Calculations on VGa₂PO₈ (space group #81) ((1+1) SL) with DSH yield an optical absorption threshold at 10 per micron of 8.308 eV, an optical reflectivity at a wavelength of 589 nm of 4.238 %, an index of refraction n for 589 nm light of 1.518, an extinction coefficient at 589 nm of 0.000, an index of refraction n for 193 nm light of 1.657 and an extinction coefficient at 193 nm of 0.000.
With r2SCAN+rVV10, we obtain for NaBaYCl6 (space group P-31c) a heat of formation of -2.7 eV/atom.
Calculations on Ga₅RhSc (space group #123) with r²SCAN yield an average interband ε₂ between 800 and 2500 nm of 28.
Calculations on Bi₄O₄SeCl₂ (space group #139) with HSE yield an average volume per atom of 19 A^3/atom.
With PBEsol+U, we obtain for double perovskite ReFeMn₂O₆ a high-frequency relative permittivity of 11.3, a real part of the refractive index of 3.36, a birefringence of 0.689, a reflectivity below the band gap of 0.293, an αel of 19.9 Å³ per formula unit and a largest ωLO among the polar modes of 666 cm⁻¹.
Calculations on InCa₂SbP (space group #11) with r2SCAN+rVV10 yield a density of states at the Fermi energy of 0.16 per eV per atom.
Calculations on Ag2CdSiTeSe3 (space group Cm) with r2SCAN+rVV10 shifted to the HSE06 gap yield a computed absorption onset energy minus bandgap of 0.24 eV, an energy at which direct absorption first reaches 10 per micrometre of 2.66 eV, an absorption coefficient at 589 nm from direct transitions of 4.9 per μm and a limiting efficiency of a 0.5-micrometre-thick solar cell based on the direct absorption spectrum of 26.6 %.
Calculations on BeAl2SiN4 (space group I-42m) with r²SCAN yield a mh (∥ ab) of 1.3 m0 and a hole effective mass along the c axis of 1.4 m0.